Crystal; Symmetry; Method; Tc (μ* = 0.10) [K]; Tc (μ* = 0.16) [K]
NaBi; P4/mmm; PBEsol + SOC; 0.68; 0.17
skutterudite SrPt4Ge12; -; r2SCAN; 9.7; 6.5
hafnium cobalt silicide (HfCo2Si2); I4/mmm, tetragonal; PBEsol + SOC; 0.00; 0.00
Ca3Pd; Pnma; r2SCAN; 0.00; 0.00
scandium osmium germanide (ScOsGe); P-62m, hexagonal; r2SCAN; 0.30; 0.00
CsCl-type ScRu; -; r2SCAN; 0.44; 0.00
lanthanum arsenide (La4As3); I-43d, cubic; r2SCAN; 6.8; 4.3
half-Heusler MgCuSb; F-43m, cubic; r2SCAN; 0.00; 0.00